DFT results

Within SevenNet-0 (machine-learned potential), kutnahorite (CaMnC2O6) is found to have a conventional cell volume (hexagonal axes, 30 atoms) of 351.3 Å³ and a volume per atom of 11.71 Å³.
tetragonal lithium metagallate [I41/amd, tetragonal] was studied in DFT-r2SCAN, where its volume of the conventional unit cell (Z = 4) equals 138.5 Å³ and its volume per atom equals 8.658 Å³.
trigonal HgZnSe2 [P3m1, trigonal] was studied in DFT-PBE, where its unit cell volume equals 540.0 Å³ and its number of formula units Z equals 5.
Within PET-OMAD-S (machine-learned potential), orthorhombic LuCN2F [Cmcm, orthorhombic] (remark: doubtful: it relaxed to a cell whose proportions differ from the given one's by over 8%) is found to have a unit cell volume (20 atoms) of 229.8 Å³ and a volume per atom of 11.49 Å³.
ThCr2Si2-type BaRh2As2 was studied in DFT-PBE, where its unit-cell volume equals 216.8 Å³, its number of atoms in the cell equals 10 and its volume per atom equals 21.68 Å³.
Within DFT-PBEsol, PbSnS2 [P4/mmm] is found to have a unit-cell volume (4 atoms) of 98.52 Å³.
Within DFT-PBEsol, Ba2AuSbS4 [Pmmm] is found to have a cell volume (8 atoms) of 221.7 Å³.
tetragonal BaEu4Na [P4/mmm, tetragonal] was studied in PET-OMat-S (machine-learned potential), where its unit cell volume (6 atoms) equals 277.6 Å³.
α-Cd3P2 [P42/nmc] was studied in HSE06+D3, where its unit cell volume (40 atoms) equals 910.4 Å³.
monoclinic CuTi27N21 [Cm, monoclinic] was studied in DFT-r2SCAN, where its volume of the conventional unit cell (Z = 2) equals 1043 Å³.
Within DFT-r2SCAN, tetragonal Sr2Pd4AuSn3 [P-4m2, tetragonal] is found to have a unit cell volume of 228.0 Å³ and a number of formula units Z of 1.
Within DFT-r2SCAN, tetragonal ZrTaAg [P4/nmm, tetragonal] is found to have a unit cell volume of 115.1 Å³ and a number of formula units Z of 2.